First-principles data

Within DFT (r2SCAN), YRh5As2 in Immm is found to have an elastic constant (C44) of 52.9 GPa, an elastic constant (C55) of 117 GPa and an elastic constant (C66) of 78.5 GPa. the Hf-Pd compound Hf2Pd in I4/mmm, tetragonal was studied in DFT (r2SCAN), where its elastic constant (C11) equals 238 GPa, its elastic constant (C12) equals 87.9 GPa, its elastic constant (C13) equals 122 GPa, its elastic constant (C33) equals 161 GPa, its elastic constant (C44) equals 73.4 GPa and its elastic constant (C66) equals 62.4 GPa. Y5Pt2In4 in Pbam was studied in DFT (r2SCAN), where its elastic constant (C44) equals 43.7 GPa, its elastic constant (C55) equals 53.4 GPa and its elastic constant (C66) equals 42.8 GPa. Ni2RhS4 (nickel rhodium sulfide) in P-1, triclinic was studied in DFT (r2SCAN), where its elastic constant (C45) equals -3.9 GPa, its elastic constant (C46) equals 3.6 GPa and its elastic constant (C56) equals -3.3 GPa. Within r2SCAN+U, Sr3BiMn2Ti2O12 in C2/m is found to have an elastic constant (C11) of 311 GPa, an elastic constant (C12) of 107 GPa, an elastic constant (C13) of 107 GPa, an elastic constant (C22) of 346 GPa, an elastic constant (C23) of 109 GPa and an elastic constant (C33) of 339 GPa. Within r2SCAN+U, ordered ZnW0.5Mo0.5O3 in P21/c, monoclinic is found to have an elastic constant (C46) of 8.0 GPa. Zr4NiSi (zirconium nickel silicide) in I422, tetragonal was studied in DFT (r2SCAN), where its elastic constant (C11) equals 177 GPa, its elastic constant (C12) equals 106 GPa, its elastic constant (C13) equals 105 GPa, its elastic constant (C33) equals 131 GPa, its elastic constant (C44) equals 56.1 GPa and its elastic constant (C66) equals 19.2 GPa. SeTe2Zn3 in Cc, monoclinic was studied in r2SCAN+rVV10 and r2SCAN, where its elastic constant (C44) equals 23.2 GPa, its elastic constant (C55) equals 23.1 GPa, its elastic constant (C66) equals 29.8 GPa, its elastic constant (C15) equals 9.2 GPa, its elastic constant (C25) equals -9.2 GPa and its elastic constant (C35) equals -0.1 GPa.